Q: What does r2SCAN with HSE06 band edges give for V_Ru in marcasite-type ruthenium ditelluride in Pnnm (remark: further charges may be stable)?
A: The E_rel (e⁻ capture at q = -1) is 0.07 eV and the photoluminescence linewidth at room temperature for recombination of a conduction-band electron with the defect in charge state -1 is 0.14 eV.